Computed values

Compound; Symmetry; Case; Theory; Energy of cleavage [J/m²]
RhPoBr; C2/m; sheet, 1 layer; rVV10; 0.46